Calculated properties

* CdGeO3 ilmenite [R-3]: hybrid DFT (HSE06) calculated band-gap energy 3.36 eV
* RuGa3 [P42/mnm], C on Ga's site, site 4c at 0 0.5 0: r²SCAN with HSE06 band edges (remark: further charges may be stable) donor level (+/0) above E_v 0.79 eV, donor level (+/0) below E_c 0.01 eV
* Y₄Ir₇Ge₆ [Im-3m, no. 229]: DFT (r2SCAN) crystal density 12.15 g/cm^3, decomposition energy (negative if stable) -71 meV atom⁻¹, atomization energy per atom 6.21 eV per atom, DOS at the Fermi level 0.30 per eV per atom
* Y₃MnC₄ [Immm, no. 71]: DFT (r2SCAN) largest site-resolved magnetic moment 3.14 μB, magnetization 0.00 T, magnitude of the spin polarisation of the Fermi-level density of states 0.00 %, energy advantage of parallel spin alignment over the best alternative arrangement -58 meV per magnetic atom
* SrCaIrGa [R3m, no. 160]: r²SCAN+rVV10 λ at the reflectance dip 620 nm, reflectance at the dip 39 %
* TlZrPS₅ [P-1, no. 2]: r²SCAN+rVV10 elastic tensor component C11 29.1 GPa, elastic tensor component C12 9.2 GPa, elastic tensor component C13 9.3 GPa, elastic tensor component C22 52.6 GPa, elastic tensor component C23 12.2 GPa, elastic tensor component C33 43.0 GPa
* BiInO₂S [P4mm, no. 99], on the lattice of BiGaO2S: DFT (r2SCAN) total (electronic + ionic) dielectric constant 23.5
* AlB2N3 [Imm2], +2% biaxial strain in the (010) plane, other dimensions held: TASK calculated band-gap energy 4.38 eV
* AuSbTe [P21/c]: r²SCAN+rVV10 occupation n_5s per Te atom 1.9, centre of gravity of the occupied Te 5s states with respect to the Fermi energy -11.61 eV, occupation n_5p per Te atom 4.3, centre of gravity of the occupied Te 5p states with respect to the Fermi energy -3.12 eV
* RbLuO₂ [R-3m, no. 166], on the lattice of RbScO2: DFT (PBEsol) lowest ω_opt(Γ) (< 0 if imaginary) 85.20 cm⁻¹, average ε_∞ 4.022, static refractive index n(0) averaged over directions 2.006, Δn (n_e − n_o) -0.102
* Mg₈SeSTe₆ [Pm, no. 6], -2% uniaxial strain along [010]: r²SCAN+D3(BJ) average volume per atom 30.4 Å³/atom
* Ru₃Al₂Si₃ [P-1, no. 2], missing Si atom, site 2i at 0.27 0.03 0.52, in the growth that favours it most: r²SCAN with HSE06 band edges E_form at the VBM (q = 0) 1.76 eV, E_form at the VBM (q = -1) 1.77 eV, E_form at the VBM (q = -2) 1.77 eV, E_form at the VBM (q = -3) 1.79 eV, E_form at the VBM (q = -4) 1.82 eV
* NiRhZn₄ [C2/m, no. 12]: DFT (r2SCAN) maximum ρλ over the transport axes 19.0 ×10⁻¹⁶ Ω m²
* Ca₃Ga₄O₉ [Cmm2, no. 35], Ca/Ga site exchange, charge: 0: DFT (r2SCAN) energy required to interchange two atoms on nearby lattice sites 2.20 eV
* Ca₃MgTe₄ [P4/mmm, no. 123]: hybrid DFT (HSE06) calculated direct band gap 2.24 eV, calculated fundamental gap including spin–orbit effects 1.78 eV, calculated minimum direct band gap with spin-orbit coupling 1.93 eV
* Fr₂FeS₂ [Ibam, no. 72]: r²SCAN+rVV10 300 K effective density of valence-band states N_V 5.9e+20 per cm³, spacing between the uppermost valence band and the next one of like spin 0.00 eV, magnitude of the VBM offset between spin channels 0.50 eV
* Mg4RuCu3 [P4/mmm]: PET-OMat-S (machine-learned potential) lowest ω_opt(Γ) (< 0 if imaginary) 80.53 cm⁻¹
* V₄O₃F₉ [P1, no. 1]: r²SCAN+U m*_DOS (electrons) 6.9 mₑ, N_C (300 K) 4.6e+20 per cm³, ΔE to next CB (same spin) 0.36 eV, exchange splitting between the conduction band minima of the two spin channels 0.58 eV, m_h* 11 mₑ, hole DOS effective mass 13 mₑ
* SrMg₂Sb₂ [P-3m1, no. 164]: DFT (r2SCAN) heat of formation -0.94 eV per atom
* CrAu₃ [P6₃/mmc, no. 194]: DFT (r2SCAN) N(E_F) with SOC 0.28 per eV per atom
* CdReF₆ [R-3, no. 148]: DFT (r2SCAN) heat of formation -2.39 eV per atom
* In₇AlP₈ [F-43m, no. 216], P on the In site, site 4a at 0 0 0, in the growth that favours it most: r²SCAN+rVV10 with HSE06 band edges (remark: further charges may be stable) defect formation energy with E_F halfway between the VBM and CBM 1.36 eV
* Cu2CdSiSeS3 [Cm], Se vacancy: r²SCAN with HSE06 band edges transition level (2+/0) above E_v 0.35 eV, transition level (2+/0) below E_c 1.73 eV, acceptor level (0/−) above E_v 1.86 eV, acceptor level (0/−) below E_c 0.23 eV
* Mg₂OSe [Pmmn, no. 59], Al substitutional on Mg, site 2b at 0.25 0.75 0.45, in the growth that favours it most: r²SCAN with HSE06 band edges (remark: further charges may be stable) defect formation energy with E_F halfway between the VBM and CBM 0.44 eV
* Ca₃Ni₂Si₄ [C2/m, no. 12]: DFT (r2SCAN) orbital-resolved DOS at E_F for Ca 3d (eV⁻¹ per Ca atom) 0.23, orbital-resolved DOS at E_F for Ni 3d (eV⁻¹ per Ni atom) 0.39, orbital-resolved DOS at E_F for Si 3p (eV⁻¹ per Si atom) 0.29
* La₅Sn₃O [I4/mcm, no. 140]: DFT (r2SCAN) heat of formation -1.43 eV per atom
* PbPd2O4 [I41/a], gap: HSE06: Meep, on PBEsol reticle-induced offset in best focus between two pitches 6.0 nm, image contrast of the mask's dense lines 98.4 %
* SnF₃(111) (Fm-3m)/CaSnO₃(01-12) (R-3) interface: r²SCAN+rVV10 with HSE06 band edges VBM of SnF₃ relative to CaSnO₃ 0.79 eV, CBM of SnF₃ relative to CaSnO₃ -0.05 eV
* Ni₂Si₃ [P6₃/mmc, no. 194], Al substitutional on Ni, 1 in 12: r²SCAN+rVV10 substitutional energy 1.86 eV
* C₄H₂₂Cl₃NdO₁₀ [P-1, no. 2]: r²SCAN+rVV10 shifted to the HSE06 gap (remark: 4f levels left out) optical absorption edge at 1 μm⁻¹ (direct transitions only) 7.08 eV, calculated excess of the optical onset over the energy gap 0.36 eV, optical absorption edge at 10 μm⁻¹ (direct transitions only) 7.76 eV, α at 589 nm (direct transitions only) 0.00 per μm, limiting efficiency of a 0.5-micrometre-thick solar cell based on the direct absorption spectrum 0.0 %
* C₂H₃AgN₆O₂ [P2₁/c, no. 14]: r²SCAN+rVV10 occupation n_4d per Ag atom 9.9, normalized first moment of the occupied Ag 4d projected density of states about the VBM -1.72 eV, occupation n_2p per C atom 2.6, normalized first moment of the occupied C 2p projected density of states about the VBM -6.34 eV, occupation n_2p per O atom 4.5, normalized first moment of the occupied O 2p projected density of states about the VBM -3.93 eV
* rock-salt YbSe: r²SCAN+rVV10 K_0 60 GPa [experiment: bulk modulus = 61 GPa (298 K)]